Formula  Symmetry  Theory  V/N [A^3/atom]
ScIr2Ge  I4/mmm  r²SCAN  15
Ba2BiSe4  Pbam  r²SCAN+rVV10  33